Q: What does r²SCAN+rVV10 with HSE06 band edges give for Se on the Mo site (Se_Mo) in bulk Janus 3R-molybdenum sulfoselenide (at the defect's most favorable μ limit)?
A: The formation energy with the Fermi level at midgap is 3.34 eV.

Q: What does r²SCAN give for Mn4Zn2CN in P-3m1?
A: The per-atom electron population of the occupied N(2p) states is 4.4 and the centre of gravity of the occupied N 2p states with respect to the Fermi energy is -5.74 eV.

Q: What does r²SCAN+rVV10 give for MnTi2S6 in P-3m1?
A: The bulk modulus is 41 GPa.

Q: What does r²SCANh give for LiMgTiNbO6 in R3?
A: The average volume per atom is 10.6 A^3/atom.